DFT results

## TiSnTe<sub>4</sub> (P2/m, no. 10)
r2SCAN+rVV10 results
energy above hull: 57 meV/atom
cohesive energy: 3.52 eV/atom
states at Fermi level: 0.35 per eV per atom
unenhanced Sommerfeld coefficient: 4.98 mJ/(mol K²)
density: 6.13 g/cm³
formation energy with spin-orbit coupling: -0.457 eV/atom

## Zr<sub>2</sub>MoB<sub>6</sub> (P6/mmm, no. 191)
PBEsol+DMFT results
electronic heat capacity coefficient γ: 12.195 mJ/(mol K²)

## La<sub>4</sub>Ir<sub>7</sub>Ge<sub>6</sub> (Im-3m, no. 229)
DFT-r2SCAN results
energy above hull: 77 meV/atom
cohesive energy: 6.04 eV/atom
states at Fermi level: 0.43 per eV per atom
unenhanced Sommerfeld coefficient: 17.3 mJ/(mol K²)
density: 12.15 g/cm³
formation energy with spin-orbit coupling: -0.793 eV/atom

## luzonite-type In<sub>0.75</sub>Ga<sub>0.25</sub>As (P-43m, no. 215)
r2SCAN+rVV10 results
volume at 300 K: 26.80 Å³/atom
density at 300 K: 5.53 g/cm³
static bulk modulus: 63 GPa
bulk modulus at 0 K: 62 GPa
bulk modulus at 300 K: 61 GPa
heat capacity at constant pressure at 300 K: 47.4 J/(mol K)

## Mg2IrB6 (Pbam)
DFT-r2SCAN results
energy above hull: 0.0 meV/atom
cohesive energy: 5.62 eV/atom
states at Fermi level: 0.04 per eV per atom
unenhanced Sommerfeld coefficient: 0.90 mJ/(mol K²)
density: 6.02 g/cm³
formation energy with spin-orbit coupling: -0.317 eV/atom

## Ni<sub>2</sub>In<sub>3</sub>:Cu,Sn (1 Cu_Ni per 8 Ni sites, 4 Sn_In per 12 In sites)
DFT-r2SCAN results
volume change on forming from the elements: -11.5 %
heat of formation: -0.164 eV/atom
energy above competing phases: 0.041 eV/atom

## BaAsTeO<sub>6</sub> (P312, no. 149)
DFT-r2SCAN results
energy above hull: 154 meV/atom
cohesive energy: 4.34 eV/atom
states at Fermi level: 0.30 per eV per atom
unenhanced Sommerfeld coefficient: 6.39 mJ/(mol K²)
density: 5.26 g/cm³
formation energy with spin-orbit coupling: -1.635 eV/atom

## Y<sub>3</sub>CSb (P4/mbm, no. 127)
DFT-r2SCAN results
energy above hull: 46 meV/atom
cohesive energy: 5.29 eV/atom
states at Fermi level: 0.72 per eV per atom
unenhanced Sommerfeld coefficient: 8.55 mJ/(mol K²)
density: 5.75 g/cm³
formation energy with spin-orbit coupling: -0.788 eV/atom

## TiPd<sub>5</sub>Zn<sub>4</sub> (P4/mmm, no. 123)
DFT-r2SCAN results
energy above hull: 17 meV/atom
cohesive energy: 3.70 eV/atom
states at Fermi level: 0.37 per eV per atom
unenhanced Sommerfeld coefficient: 8.7 mJ/(mol K²)
density: 9.82 g/cm³

## Cu3ZnTe4 (I-42m)
r2SCAN+rVV10, harmonic results
ratio of the lowest phonon gap's upper edge to its lower (1 if there is no gap) by r2SCAN: 1.18
zero-point energy by r2SCAN: 23.8 meV per atom
vibrational entropy at 298 K by r2SCAN: 332.0 J/(mol K)

## BaTiOF4 (Pbcm)
DFT-r2SCAN results
isochoric heat capacity (50 K): 34.3 J/(mol K)
isochoric heat capacity (100 K): 74.9 J/(mol K)
isochoric heat capacity (200 K): 123.2 J/(mol K)
isochoric heat capacity (298 K): 144.9 J/(mol K)
isochoric heat capacity (600 K): 165.9 J/(mol K)
isochoric heat capacity (1000 K): 171.5 J/(mol K)

## Mn<sub>2</sub>FeRu (F-43m, no. 216)
DFT-r2SCAN results
energy above hull: 108 meV/atom
cohesive energy: 4.35 eV/atom
states at Fermi level: 0.86 per eV per atom
unenhanced Sommerfeld coefficient: 8.12 mJ/(mol K²)
density: 8.14 g/cm³

## Mg<sub>18</sub>Al<sub>11</sub> (Cm, no. 8)
DFT-r2SCAN results
energy above hull: 7 meV/atom
cohesive energy: 2.43 eV/atom
states at Fermi level: 0.30 per eV per atom
unenhanced Sommerfeld coefficient: 20.6 mJ/(mol K²)
density: 2.11 g/cm³

## Li<sub>3</sub>PaHf<sub>2</sub>Se<sub>6</sub> (C2/m, no. 12)
DFT-r2SCAN results
energy above hull: 49 meV/atom
cohesive energy: 4.70 eV/atom
states at Fermi level: 0.29 per eV per atom
unenhanced Sommerfeld coefficient: 8.2 mJ/(mol K²)
density: 7.10 g/cm³
formation energy with spin-orbit coupling: -1.446 eV/atom

## ZrTi<sub>5</sub>V<sub>2</sub>Mn<sub>4</sub>C<sub>2</sub> (I-4m2, no. 119), double counting: fixed, bands: pbesol, kelvin: 600
PBEsol+DMFT at 600 K with a fixed double counting results
magnetic ions' share of the states at the poorer edge of the gap by DMFT, taken as 0 if there is no gap or a wide band sets it: 0.00 %
electronic heat capacity coefficient by DMFT: 69 mJ/(mol K²)

## gray tin (Sn)
DFT-r2SCAN results
heat capacity at constant pressure at 300 K: 24.2 J/(mol K)
specific heat at 300 K: 0.204 J/(g K)
measured: heat capacity 25.656 J/(mol K) (gray, 286.2 K)